With r2SCAN, we obtain for trigonal LiBaScF₆ (No. 163) a quadrupole coupling size (Ba) of 39.0 MHz, a highest NQR line (Ba) of 19.5 MHz, a field gradient Vzz (Sc) of 0.23 ×10²¹ V/m², a field gradient's asymmetry (Sc) of 0.00, a quadrupole coupling size (Sc) of 1.24 MHz and a highest NQR line (Sc) of 0.266 MHz.
With r2SCAN, we obtain for monoclinic La₂Ti₂O₅Se₂ (No. 12) a quadrupole coupling size (Ti) of 17.8 MHz, a highest NQR line (Ti) of 3.79 MHz, a field gradient Vzz (Se) of 8.01 ×10²¹ V/m² and a field gradient's asymmetry (Se) of 0.03.
Calculations on RbK2H3 (P-3m1) with r2SCAN yield a quadrupole coupling size (K) of 0.545 MHz and a highest NQR line (K) of 0.272 MHz.
With r2SCAN+rVV10, we obtain for tetragonal SrScSb (No. 129) a quadrupole coupling size (Sc) of 6.88 MHz, a highest NQR line (Sc) of 1.47 MHz, a field gradient Vzz (Sb) of 3.94 ×10²¹ V/m², a field gradient's asymmetry (Sb) of 0.00, a quadrupole coupling size (Sb) of 51.7 MHz and a highest NQR line (Sb) of 15.5 MHz.
Calculations on CsLiCeBr5 (C2/c) with r2SCAN+U yield a quadrupole coupling size (Li) of 0.023 MHz and a highest NQR line (Li) of 0.013 MHz.
Calculations on trigonal RbLiSiF₆ (No. 149) with r2SCAN yield a quadrupole coupling size (Li) of 0.043 MHz, a highest NQR line (Li) of 0.022 MHz, a field gradient Vzz (Si) of 0.045 ×10²¹ V/m², a field gradient's asymmetry (Si) of 0.00, a field gradient Vzz (F) of 11.4 ×10²¹ V/m² and a field gradient's asymmetry (F) of 0.12.
Calculations on orthorhombic Sr₂MgPt₂Al (No. 72) with r2SCAN yield a quadrupole coupling size (Mg) of 1.92 MHz, a highest NQR line (Mg) of 0.520 MHz, a field gradient Vzz (Al) of 0.35 ×10²¹ V/m², a quadrupole coupling size (Al) of 1.23 MHz and a highest NQR line (Al) of 0.356 MHz.
With r2SCAN+rVV10, we obtain for triclinic C₁₈H₁₅CrNO₃ (No. 2) a quadrupole coupling size (Cr) of 12.8 MHz and a highest NQR line (Cr) of 6.40 MHz.
With r2SCAN+rVV10, we obtain for RbLiMgPo2 (I-4m2) a quadrupole coupling size (Li) of 0.011 MHz, a highest NQR line (Li) of 0.006 MHz, a field gradient Vzz (Mg) of 0.25 ×10²¹ V/m², a field gradient's asymmetry (Mg) of 0.00, a quadrupole coupling size (Mg) of 1.22 MHz and a highest NQR line (Mg) of 0.365 MHz.
With r2SCAN, we obtain for tetragonal CaCoRhGe₂ (No. 119) a quadrupole coupling size (Co) of 23.8 MHz, a highest NQR line (Co) of 5.11 MHz, a field gradient Vzz (Rh) of -0.32 ×10²¹ V/m², a field gradient's asymmetry (Rh) of 0.32, a field gradient Vzz (Ge) of 6.07 ×10²¹ V/m² and a field gradient's asymmetry (Ge) of 0.17.
With r2SCAN, we obtain for tetragonal TaNiRhCu (No. 119) a quadrupole coupling size (Cu) of 17.8 MHz and a highest NQR line (Cu) of 8.92 MHz.
Calculations on monoclinic Ba₂LaNpO₆ (No. 14) with r2SCAN+U yield a quadrupole coupling size (La) of 18.6 MHz and a highest NQR line (La) of 3.98 MHz.